Simulation summary

tetragonal La$_2$CoO$_4$ [#139] by HSE06 (remark: doubtful: the run may have ended in a false, metastable or unconverged electronic or spin state; other calculations of this phase find no net moment) → total magnetic moment per formula unit 1.00 μB
LuCo$_4$B (lutetium cobalt boride) [#191] by r²SCAN → total spin moment 4.79 μB per formula unit
Ti4MoN4 [I4/m] by r²SCAN → total spin moment 0.00 μB/formula unit
Ag(NO$_3$)$_2$ [#14] by r2SCAN+rVV10 → net moment 1.00 μB/formula unit